Calculated properties

r2SCAN+rVV10 predicts that C9H13ClNO2P (space group P-1) has a rate of change of the band gap with pressure of -91.2 meV/GPa, a calculated change in band gap per unit volumetric strain of 0.85 eV, a calculated volume deformation potential of the minimum direct band gap of 0.78 eV and a bulk modulus of elasticity of 9.4 GPa.
r²SCAN predicts that pyrite-type ZnS2 has a rate of change of the band gap with pressure of 3.8 meV/GPa, a calculated change in band gap per unit volumetric strain of -0.30 eV, a calculated volume deformation potential of the minimum direct band gap of 3.60 eV and a bulk modulus of elasticity of 80.8 GPa.
r2SCAN+U gives Ba7Ca2Mn5O20 (space group R-3m) a rate of change of the band gap with pressure of -10.5 meV/GPa, a calculated change in band gap per unit volumetric strain of 1.00 eV, a calculated volume deformation potential of the minimum direct band gap of 1.34 eV, a logarithmic volume derivative of the magnetic moment of 0.24 and a bulk modulus of elasticity of 95.1 GPa.
r2SCAN+rVV10 gives NaAuBr4·2H2O (space group Pnma) a rate of change of the band gap with pressure of -90.7 meV/GPa, a calculated change in band gap per unit volumetric strain of 1.56 eV, a calculated volume deformation potential of the minimum direct band gap of 1.61 eV and a bulk modulus of elasticity of 17.2 GPa.
r2SCAN+rVV10 gives Rb3N2F9 (space group P321) a rate of change of the band gap with pressure of -99.8 meV/GPa, a calculated change in band gap per unit volumetric strain of 0.81 eV, a calculated volume deformation potential of the minimum direct band gap of 1.19 eV and a bulk modulus of elasticity of 8.1 GPa.
r²SCAN predicts that MgCaSe2 (space group R-3m) has a rate of change of the band gap with pressure of -40.9 meV/GPa, a calculated change in band gap per unit volumetric strain of 2.39 eV, a calculated volume deformation potential of the minimum direct band gap of -5.69 eV and a bulk modulus of elasticity of 58.5 GPa.
r2SCAN+rVV10 gives InAgBaP2 (space group C2/m) a rate of change of the band gap with pressure of 32.4 meV/GPa, a calculated change in band gap per unit volumetric strain of -1.63 eV, a calculated volume deformation potential of the minimum direct band gap of -2.25 eV and a bulk modulus of elasticity of 50.3 GPa.
r²SCAN gives ordered MgGe0.5Si0.5N2 (space group Pmn21) a rate of change of the band gap with pressure of 40.4 meV/GPa, a calculated change in band gap per unit volumetric strain of -7.03 eV, a calculated volume deformation potential of the minimum direct band gap of -7.03 eV and a bulk modulus of elasticity of 174 GPa.
r2SCAN+rVV10 predicts that CuCd2GaSe4 (space group I-42m) has a rate of change of the band gap with pressure of 59.2 meV/GPa, a calculated change in band gap per unit volumetric strain of -3.66 eV, a calculated volume deformation potential of the minimum direct band gap of -3.66 eV and a bulk modulus of elasticity of 61.9 GPa.
r²SCAN predicts that SnCrCuS4 (space group Imma) has a rate of change of the band gap with pressure of 12.5 meV/GPa, a calculated change in band gap per unit volumetric strain of -1.10 eV, a calculated volume deformation potential of the minimum direct band gap of -1.10 eV, a logarithmic volume derivative of the magnetic moment of 0.44 and a bulk modulus of elasticity of 87.9 GPa.
r²SCAN predicts that Mg8ZnN6 (space group P63/mcm) has a rate of change of the band gap with pressure of 38.3 meV/GPa, a calculated change in band gap per unit volumetric strain of -4.61 eV, a calculated volume deformation potential of the minimum direct band gap of -4.61 eV and a bulk modulus of elasticity of 120 GPa.
r2SCAN+rVV10 predicts that P4S10 (space group P-1) has a rate of change of the band gap with pressure of -233 meV/GPa, a calculated change in band gap per unit volumetric strain of 2.39 eV, a calculated volume deformation potential of the minimum direct band gap of 2.35 eV and a bulk modulus of elasticity of 10.3 GPa.
r2SCAN+rVV10 gives C10H18AgN3O6 (space group P-1) a rate of change of the band gap with pressure of -57.1 meV/GPa, a calculated change in band gap per unit volumetric strain of 0.91 eV, a calculated volume deformation potential of the minimum direct band gap of 0.91 eV and a bulk modulus of elasticity of 16.0 GPa.
r2SCAN+rVV10 gives C18H10FeN6Ni (space group Pnnm) a rate of change of the band gap with pressure of 26.2 meV/GPa, a calculated change in band gap per unit volumetric strain of -0.62 eV, a calculated volume deformation potential of the minimum direct band gap of -0.54 eV and a bulk modulus of elasticity of 23.7 GPa.
r²SCAN predicts that IrP2 (space group P21/c) has a rate of change of the band gap with pressure of 10.4 meV/GPa, a calculated change in band gap per unit volumetric strain of -2.17 eV, a calculated volume deformation potential of the minimum direct band gap of -2.28 eV and a bulk modulus of elasticity of 207 GPa.
r2SCAN+U predicts that Fe2NaO3 (space group P21/m) has a rate of change of the band gap with pressure of -13.9 meV/GPa, a calculated change in band gap per unit volumetric strain of 1.79 eV, a calculated volume deformation potential of the minimum direct band gap of 0.85 eV, a logarithmic volume derivative of the magnetic moment of 0.10 and a bulk modulus of elasticity of 129 GPa.